{"formula": "51R-SiC", "xc": "GFN1-xTB (tight binding)", "unit cell volume (hexagonal axes) [Å³]": 1151, "number of formula units Z": 51, "volume per atom [Å³]": 11.29}
{"formula": "S", "sg": "No. 221", "xc": "PBEsol", "volume of the unit cell (1 atom) [Å³]": 16.40}